First-principles data

formula; symmetry; method; result
AgCs₂SbCl₆ double perovskite; #225; TPSS; conventional cell volume (Z = 4) 1265 Å³
WLuCa₂O₆; #12; HISS; "volume of the conventional unit cell (20 atoms) 254.8 Å³; volume per atom 12.74 Å³"
LuAlO₃; #156; PBEsol; "volume of the unit cell 57.03 Å³; number of formula units Z 1; volume per atom 11.41 Å³"
Ag₂Pt; #71; r2SCAN; "cell volume 98.88 Å³; number of formula units Z 2"
Ni₆Mg₂B; #225; r2SCAN; "volume of the conventional unit cell 402.5 Å³; number of atoms in the cell 36"
ZnSiN2; P-6m2; PBE+D4; cell volume V (Z = 1) 45.94 Å³
TaLiO₃; #63; PET-MAD-S 1.6 (machine-learned potential); "volume of the conventional unit cell 275.8 Å³; number of formula units Z 4; volume per atom 13.79 Å³"
PbCo₂La₂Si; #99; PBEsol; "volume of the unit cell 128.4 Å³; number of formula units Z 1; volume per atom 21.39 Å³"
Cr2Si4O11; R3; r²SCAN+U; "unit cell volume (hexagonal axes) 660.4 Å³; number of atoms in the cell 51"
As₂S₁₅; #15; r²SCAN+rVV10; "unit cell volume 1758 Å³; number of atoms in the cell 68"
NiCo₃; #123; PBEsol; unit cell volume (4 atoms) 41.58 Å³
V₅K₃O₁₄; #157; r2SCAN; unit-cell volume (Z = 1) 327.8 Å³